First-principles data

Q: What does hybrid DFT (HSE06) give for GaLi$_3$ [Fm$\bar{3}$m]?
A: The unit cell volume is 256.7 Å³ and the number of atoms in the cell is 16.

Q: What does SevenNet-0 (machine-learned potential) give for Au$_3$RbSi [R3m]?
A: The unit cell volume (hexagonal axes, Z = 3) is 367.8 Å³.

Q: What does DFT (r2SCAN) give for AlNi [P2$_1$3]?
A: The unit cell volume (8 atoms) is 95.92 Å³.

Q: What does PET-MAD-S 1.6 (machine-learned potential) give for Ga$_2$BAs$_3$ [P3m1]?
A: The unit cell volume is 117.6 Å³, the number of atoms in the cell is 6 and the volume per atom is 19.60 Å³.

Task: estimate the DFT (PBEsol) result for Y$_3$Sb$_2$Se [Immm].
Answer: unit cell volume 321.7 Å³ and number of formula units Z 2

Task: estimate the r²SCAN+SOC result for BiAgRb$_2$ [Cmcm].
Answer: unit cell volume (Z = 4) 635.1 Å³

Q: What does LAK give for AuPtLa$_2$ [R3m]?
A: The unit cell volume (hexagonal axes, 12 atoms) is 370.5 Å³.

Q: What does r²SCAN+U+rVV10 give for TiFeCl$_4$ [C2/m]?
A: The unit cell volume is 266.3 Å³ and the number of formula units Z is 2.

Task: estimate the DFT (r2SCAN) result for BeFe$_2$Si [I4/mmm].
Answer: unit cell volume (Z = 2) 79.12 Å³

Task: estimate the PET-MAD-S 1.6 (machine-learned potential) result for Cd$_4$Zn$_2$Mg$_3$Se$_9$ [Cm].
Answer: unit cell volume (36 atoms) 954.6 Å³ and volume per atom 26.52 Å³

Task: estimate the DFT (r2SCAN) result for LaBO$_3$ [Cc].
Answer: unit cell volume 830.4 Å³, number of atoms in the cell 60 and volume per atom 13.84 Å³

Task: estimate the DFT (r2SCAN) result for Os$_2$RuCa$_2$B$_5$ [C2].
Answer: unit cell volume (Z = 2) 279.2 Å³

Task: estimate the r²SCAN+rVV10 result for LaCaRbCl$_6$ [P$\bar{3}$1c].
Answer: unit cell volume (Z = 2) 608.4 Å³

Q: What does HSEsol give for Pb$_{26}$CsSe$_{26}$Br [Fm$\bar{3}$m]?
A: The unit cell volume is 6236 Å³ and the number of atoms in the cell is 216.

Task: estimate the r²SCAN+rVV10 result for Cd$_4$Rb$_3$ [Cmcm].
Answer: unit cell volume (Z = 4) 1081 Å³

Q: What does r²SCAN+D4 give for ZnTe [R$\bar{3}$m]?
A: The unit cell volume (hexagonal axes) is 338.2 Å³, the number of formula units Z is 6 and the volume per atom is 28.19 Å³.